DFT results

1. mercury zinc sulfide (HgZn5S6) (P3m1): MACE-MPA-0+D3(BJ) (machine-learned potential) unit cell volume (12 atoms) 245.6 Å³
2. Er6CoBr10 (P-1): r2SCAN+rVV10 volume of the unit cell (17 atoms) 495.0 Å³
3. calcium rhodium iridium antimonide (Ca2RhIr3Sb4) (P-4m2): r2SCAN meta-GGA conventional cell volume 213.9 Å³, number of formula units Z 1
4. Li3Lu3C2Cl4 (P-3m1): r2SCAN meta-GGA cell volume (Z = 1) 201.5 Å³
5. Hf2ZrCN2 (Imm2): r2SCAN meta-GGA volume of the conventional unit cell (Z = 2) 144.2 Å³, volume per atom 12.01 Å³
6. B1 ScAs: DFT (PBEsol) unit-cell volume (Z = 4) 158.9 Å³
7. intermetallic LaMg4Rh2 (P42/mnm): r2SCAN meta-GGA unit cell volume 287.0 Å³, number of formula units Z 2, volume per atom 20.50 Å³
8. K2Cd2PSb (P3m1): DFT (PBE) unit cell volume 216.5 Å³, number of formula units Z 1, volume per atom 36.08 Å³